DFT results

We ran DFT (LDA) on CdAg₂SnTe₄ [I4̄2m] and found that its unit cell volume (Z = 2) is 516.2 Å³ and its volume per atom is 32.26 Å³.
We ran r²SCAN+rVV10 on Cs2MnVSe4 [Fddd] and found that its volume of the conventional unit cell is 2116 Å³, its number of atoms in the cell is 64 and its volume per atom is 33.06 Å³.